Computed values

Calculations on K2MgPu2Se6 (C2/m) with r²SCAN+rVV10 yield a site moments (Pu) of 4.18 μB.
Calculations on a (011)-oriented MgRhSn2 surface (P21/c) with DFT-r2SCAN yield a work function of 4.31 eV.
With DFT-r2SCAN, we obtain for ordered Hf0.25Zr0.75GaSb (I4mm) a density of 7.767 g/cm³, a mean distance to the nearest neighbour of 2.852 Å, a lattice constant a of 5.562 Å, a lattice constant c of 16.83 Å and a mean distance from the Zr site to its 9 nearest neighbours of 2.962 Å.
Calculations on ordered In0.6Ga0.4P0.4As0.6 (Imm2) (ε_biax = -3.6% in the (010) plane) with DFT-HSE06 yield a volume of 23.9 Å³/atom.